## Cmc21 Bi2GeO5(100) on top of I-42d ZnGeAs2(100), coincidence cell 2
r2SCAN+rVV10 with HSE06 band edges results
valence offset (film less substrate): -3.01 eV
conduction offset (film less substrate): -0.501 eV

## Pbcn MgNb2O6(100) on top of Cmcm Ta3N5(001), coincidence cell 2
r2SCAN+rVV10 with HSE06 band edges results
valence offset (film less substrate): -2.84 eV
conduction offset (film less substrate): 0.106 eV

## Fm-3m KCl(100) on top of Cmce P(010)
r2SCAN+rVV10 with HSE06 band edges results
valence offset (film less substrate): -2.90 eV
conduction offset (film less substrate): 3.30 eV

## I-42d ZnSnP2(110) on F-43m CuBr(110)
r2SCAN+rVV10 with HSE06 band edges results
remark: not checked against measurements
valence offset (film less substrate): 0.22 eV
conduction offset (film less substrate): -0.25 eV

## P4/nmm LaCuOSe(102) on top of Fm-3m GeTe(110)
r2SCAN+rVV10 with HSE06 band edges results
valence offset (film less substrate): -0.732 eV
conduction offset (film less substrate): 1.61 eV

## Fm-3m MgO(100) on top of Fm-3m BaF2(111), coincidence cell 2
r2SCAN+rVV10 with HSE06 band edges results
valence offset (film less substrate): 3.32 eV
conduction offset (film less substrate): 1.18 eV

## P3121 Te(10-10) on top of Imma MgB7(011)
r2SCAN+rVV10 with HSE06 band edges results
valence offset (film less substrate): 0.72 eV
conduction offset (film less substrate): -1.02 eV

## Cmcm DyCl3(010) on top of P4mm PbTiO3(100)
r2SCAN+rVV10 with HSE06 band edges results
remark: 4f levels left out
valence offset (film less substrate): -2.55 eV
conduction offset (film less substrate): -0.63 eV

## I-42d CdGeAs2(110) on top of I-42d AgInS2(110)
r2SCAN+rVV10 with dielectric-dependent hybrid r2SCAN band edges results
remark: not checked against measurements
valence offset (film less substrate): 1.02 eV
conduction offset (film less substrate): -0.28 eV

## Fm-3m CaF2(111) on I41/a SrAu2O4(110)
r2SCAN+rVV10 with HSE06 band edges results
valence offset (film less substrate): -3.20 eV
conduction offset (film less substrate): 3.16 eV

## Fd-3m Ca2Nb2O7(110) on top of I-42d CuGaS2(110)
r2SCAN+rVV10 with HSE06 band edges results
valence offset (film less substrate): -1.27 eV
conduction offset (film less substrate): -0.52 eV

## P42/mnm MgF2(100) on top of P3221 SiO2(01-11)
r2SCAN+rVV10 with HSE06 band edges results
valence offset (film less substrate): -1.93 eV
conduction offset (film less substrate): -0.163 eV

## P212121 As2O5(101) on top of R-3c Al2O3(0001)
r2SCAN+rVV10 with HSE06 band edges results
valence offset (film less substrate): -0.604 eV
conduction offset (film less substrate): -5.01 eV

## I4/mmm BaO2(001) on top of Pnma YScO3(100)
r2SCAN+rVV10 with HSE06 band edges results
valence offset (film less substrate): 0.67 eV
conduction offset (film less substrate): -1.78 eV

## F-43m GaAs(100) on top of F-43m CuBr(100), coincidence cell 2
r2SCAN+rVV10 results
remark: not checked against measurements
valence offset (film less substrate): -0.66 eV
conduction offset (film less substrate): -0.61 eV
observed: the interface of GaAs with CuBr: valence band offset = 0.85 eV (GaAs's edge is the higher, photoemission), conduction band offset = 0.74 eV (in size, photoemission)

## Pbcn AlTaO4(010) on top of P3221 SiO2(10-11), coincidence cell 2
r2SCAN+rVV10 with HSE06 band edges results
valence offset (film less substrate): 0.581 eV
conduction offset (film less substrate): -2.30 eV

## Fm-3m K2S(110) on Fd-3m Si(110), fit 3
r2SCAN+rVV10 with HSE06 band edges results
valence offset (film less substrate): -2.06 eV
conduction offset (film less substrate): 0.181 eV

## I-42d CdSnAs2(110) on top of F-43m InAs(110)
r2SCAN+rVV10 results
remark: not checked against measurements
valence offset (film less substrate): 0.02 eV
conduction offset (film less substrate): -0.01 eV

## Pnnm In4Se3(010) on top of Fm-3m GeTe(100)
r2SCAN+rVV10 with HSE06 band edges results
valence offset (film less substrate): -0.563 eV
conduction offset (film less substrate): -0.221 eV

## Pnna GeAsSe(001) on top of Ia-3 Lu2O3(100)
r2SCAN+rVV10 with HSE06 band edges results
valence offset (film less substrate): 2.70 eV
conduction offset (film less substrate): -0.734 eV

## Pa-3 RuTe2(100) on top of F-43m GaSb(110)
r2SCAN+rVV10 with HSE06 band edges results
valence offset (film less substrate): -0.954 eV
conduction offset (film less substrate): -0.868 eV

## P42/mnm ZnF2(100) on top of P21/c Pb2O3(100)
r2SCAN+rVV10 with HSE06 band edges results
valence offset (film less substrate): -1.97 eV
conduction offset (film less substrate): 2.19 eV

## F-43m BeS(110) on top of Pbam Pb3O4(100)
r2SCAN+rVV10 with HSE06 band edges results
valence offset (film less substrate): 0.19 eV
conduction offset (film less substrate): 2.53 eV

## Pnma GeS(100) on top of R-3m CuAlO2(01-12)
r2SCAN+rVV10 with HSE06 band edges results
valence offset (film less substrate): 0.691 eV
conduction offset (film less substrate): -1.12 eV

## F-43m InSb(110) on Pn-3m SiC2N4(110)
r2SCAN+rVV10 with HSE06 band edges results
valence offset (film less substrate): 2.41 eV
conduction offset (film less substrate): -3.06 eV

## Pmc21 InGaN2(010) [wurtzite (10-10)] on top of Pnma SrGd2O4(101)
r2SCAN+rVV10 with HSE06 band edges results
remark: 4f levels left out
valence offset (film less substrate): 2.04 eV
conduction offset (film less substrate): -1.46 eV

## Fm-3m KCl(110) on P-43m Cu3NbSe4(110)
r2SCAN+rVV10 with HSE06 band edges results
valence offset (film less substrate): -2.52 eV
conduction offset (film less substrate): 1.93 eV

## Fm-3m BaS(100) on top of P41212 SiO2(001)
r2SCAN+rVV10 with HSE06 band edges results
valence offset (film less substrate): 3.23 eV
conduction offset (film less substrate): -1.26 eV

## P212121 Ag2GeO3(001) on top of P42/mnm SnO2(110), coincidence cell 2
r2SCAN+rVV10 with HSE06 band edges results
valence offset (film less substrate): 1.82 eV
conduction offset (film less substrate): 0.207 eV

## Pnnm RuP2(010) on top of Pnnm FeAs2(010), coincidence cell 3
r2SCAN+rVV10 with HSE06 band edges results
valence offset (film less substrate): 0.0259 eV
conduction offset (film less substrate): -0.252 eV

## Fd-3m CoAl2O4(100) on top of Pm-3m SrTiO3(100)
r2SCAN+rVV10 with HSE06 band edges results
valence offset (film less substrate): 0.39 eV
conduction offset (film less substrate): 2.14 eV

## P-4m2 InGaAs2(100) [zincblende (110)] on F-43m CdSe(110)
r2SCAN+rVV10 with HSE06 band edges results
remark: not checked against measurements
valence offset (film less substrate): 0.88 eV
conduction offset (film less substrate): 0.05 eV